First-principles data

r2SCAN predicts that cubic MnIr<sub>3</sub> (space group Pm-3m, #221) has a plasma energy of 5.50 eV, a root-mean-square Fermi velocity of 4.19 ×10⁵ m/s and a ρ·λ of 7.55 ×10⁻¹⁶ Ω m².
r2SCAN+rVV10 gives monoclinic Ba<sub>2</sub>ZnO<sub>3</sub>(001) with a monoclinic gallium oxide (100) overlayer a W<sub>sep</sub> of 1.15 J m-2, a shortest nearest-neighbor distance across the interface of 1.89 Å and an interface dipole potential of 2.19 eV.
revTPSS predicts that a 2D sheet of Ga<sub>8</sub>Te<sub>3</sub>Se<sub>5</sub> (remark: doubtful) has an EA of 4.00 eV.
r2SCAN with HSE06 band edges predicts that La on Sr's site in Sr2SmSbO6 (space group P21/c) (in the growth that favours it most) has an energy of defect formation with the Fermi level at the gap centre of -0.17 eV.